DFT results

SrAuAl₂ (#63)
functional: r2SCAN
absorption cross section per unit volume of a small sphere in water from 400 to 700 nm: 19 μm²/μm³
absorption cross section per unit volume of a small sphere in water from 700 to 1350 nm: 7.2 μm²/μm³

Sr₂PtSn₂ (#12)
functional: r2SCAN
absorption cross section per unit volume of a small sphere in water from 400 to 700 nm: 19 μm²/μm³
absorption cross section per unit volume of a small sphere in water from 700 to 1350 nm: 8.2 μm²/μm³